Calculated properties

Q: What does r²SCAN give for YMg4Zn2 [P42/mnm]?
A: The λ_dip (reflectance) is 430 nm and the R_min at the reflectivity dip is 60 %.

Task: estimate the r²SCAN+rVV10 with HSE06 band edges result for iodine substituting for tellurium in orthorhombic K1 Na1 Te1 [#62] (remark: further charges may be stable).
Answer: ε(1+/0) − Ev 2.84 eV and Ec − ε(1+/0) 0.06 eV

Q: What does r²SCAN with HSE06 band edges give for a Ni3Mg/a-ZrO2 stack (remark: a learned potential made the glass; doubtful)?
A: The p-SBH is 4.139 eV.

Q: What does r²SCAN give for orthorhombic B7 Ir1 Sc3 [#63]?
A: The R at λ = 450 nm is 40 %, the R at λ = 550 nm is 44 %, the R at λ = 633 nm is 42 % and the R at λ = 650 nm is 41 %.

Q: What does r²SCAN give for rhombohedral Hf2 S3 [#148]?
A: The electric field gradient (EFG) Vzz at sulfur nuclei is -1.94 ×10²¹ V/m², the EFG asymmetry parameter η at the S site is 0.53, the magnitude of the S quadrupole coupling constant is 3.26 MHz and the highest zero-field quadrupole resonance frequency of the S nuclei is 1.70 MHz.

Task: estimate the r²SCAN result for triclinic Br12 Ni1 Ta2 [#2] (remark: doubtful: it includes the strain energy of another functional's geometry).
Answer: heat of formation -1.09 eV atom⁻¹

Q: What does PBE0 give for a pair made of nitrogen substituting for oxygen and zirconium substituting for lanthanum in hexagonal lanthana (remark: the host may rearrange around N_O–Zr_La(+5); N_O–Zr_La(+5) may not be converged; N_O(+4) may not be converged)?
A: The pair binding energy for (N_O-Zr_La)⁵⁺ formed from N_O⁴⁺ + Zr_La¹⁺ (positive means attraction) is 0.45 eV.

Q: What does r²SCAN give for C16 copper dialuminide?
A: The heat of formation is -0.16 eV atom⁻¹.
In the lab, it shows a formation enthalpy of -40.2 kJ/mol (θ).